Calculated properties

formula; space group; system; theory; remark; result
FeIrNi₄; Cmmm, no. 65; -; r2SCAN + SOC; -; "magneto-crystalline anisotropy energy E_MCA 0.23 meV per magnetic atom; dimensionless magnetic hardness (κ) 1.64; theoretical maximum energy product 251 kJ/m³; spin-only saturation magnetization μ₀M_s 1.12 T"
AuCaIr; Imma, no. 74; -; GGA-PBEsol; -; average volume per atom 18.9 A^3/atom
KNdTe₂(101̄1)/Cu₂CdGeTe₄(110) interface; -; -; r2SCAN+rVV10; -; "W_sep 0.54 J m-2; shortest nearest-neighbor distance across the interface 2.49 Å; interface dipole -0.89 eV"
KBiS₂(101̄4)/tetragonal BaTiO₃(210) interface; -; -; r2SCAN+rVV10; -; "W_sep 1.04 J m-2; shortest nearest-neighbor distance across the interface 2.47 Å; interface dipole -0.00652 eV"
As₂CuGa₃Se₂; P4̄m2, no. 115; -; HSE06; -; maximum directional lattice thermal conductivity κ_lat at T = 300 K (BTE with HSE06 force constants) 11.57 W/m·K
AcAuZn; P6₃/mmc, no. 194; -; r²SCAN; -; "imaginary part of the dielectric constant due to interband transitions at 3 eV 4.8; imaginary part of the dielectric constant due to interband transitions at 5 eV 6.9"
Ga-In-Sn-O glass (cation ratio Ga:In:Sn = 45:40:15); -; -; r2SCAN with HSE06's shift; a learned potential made the glass; n at 633 nm 2.016
orthorhombic MoO₃; -; substitutional S impurity at the O site (S(O)), 4c position, (x, y, z) = (0.23, 0.25, 0.03); r2SCAN+rVV10 with HSE06 band edges; further charges may be stable; "(4+/2+) defect level above the top of the valence band 1.74 eV; (4+/2+) defect level below the bottom of the conduction band 1.53 eV; (2+/0) defect level above the top of the valence band 1.91 eV; (2+/0) defect level below the bottom of the conduction band 1.36 eV"
In(001) on top of Ga₃PO₇(112̄0); -; -; r2SCAN+rVV10 with HSE06 band edges; this method failed a lab check: a barrier's change between two metals on one substrate; "n-SBH 1.64 eV; p-SBH 3.83 eV"
Au₂O₄Sr(101); I4₁/a, no. 88; outermost layer half a plane of Au, subsurface Sr; r²SCAN; -; tensile surface stress τ averaged over in-plane directions 0.1 N/m
InScTe₃; Cmc2₁, no. 36; ε_[100] = -4.5%, uniaxial; MACE-MPA-0+D3(BJ) (machine-learned potential); -; average volume per atom 31.5 A^3/atom
CuGaNi₂; P4/mmm, no. 123; -; r²SCAN; -; "stiffness matrix element C11 274 GPa; stiffness matrix element C12 124 GPa; stiffness matrix element C13 168 GPa; stiffness matrix element C33 235 GPa; stiffness matrix element C44 127 GPa; stiffness matrix element C66 97.5 GPa"
PdSr₄; Pm3̄m, no. 221; -; r²SCAN; -; Vzz(Pd) 0.00 ×10²¹ V/m²
Pd4PtAg; Fddd; -; r²SCAN; -; "stiffness matrix element C11 266 GPa; stiffness matrix element C12 164 GPa; stiffness matrix element C13 110 GPa; stiffness matrix element C22 223 GPa; stiffness matrix element C23 153 GPa; stiffness matrix element C33 283 GPa"
ordered K₁.₅Na₀.₅BO₃; P3̄m1, no. 164; -; r²SCAN; -; "E_hull 69 meV/atom; cohesive energy of the solid 4.77 eV atom⁻¹; D_calc 2.27 g/cm^3"
ordered WTe₀.₅SeS₀.₅; P3m1, no. 156; -; r2SCAN+rVV10; -; calculated band gap 0.05 eV
weberite O₇Sb₂Sr₂; -; 300 K; r²SCAN; -; "lattice thermal conductivity κL in the a direction 4.2 W/m·K; LTC along the b-axis 4.5 W/m·K; c-axis lattice thermal conductivity 3.8 W/m·K"
ordered CdS₀.₂₅Se₀.₇₅; R3̄m, no. 166; -; HSE06; doubtful; calculated Eg (direct) 0.569 eV
BiCsSn(101̄0); P6₃mc, no. 186; 15.8 Å slab; r²SCAN; -; surface energy σ 0.41 J m-2
F₂NaTl; P4/nmm, no. 129; -; r2SCAN+rVV10; -; "effective mass of conduction electrons within the a–b plane 0.62 m₀; electron effective mass me* along the c direction 0.65 m₀"
C6H5IO; P212121; -; r2SCAN+rVV10; -; "average C Bader charge 0.03 e; average H Bader charge 0.19 e; average O Bader charge -1.24 e; average I Bader charge 0.11 e"
Fm-3m Cu(111) on P4/nmm BaHCl(001); -; -; r2SCAN+rVV10; this method failed a lab check: work of separation; W_sep 0.511 J m-2
O₆Pb₂Ti; P2/c, no. 13; -; r2SCAN+rVV10; -; average volume per atom 12.3 A^3/atom
SrCuMg2F8; Cmmm; -; GGA-PBEsol; -; average volume per atom 13.1 A^3/atom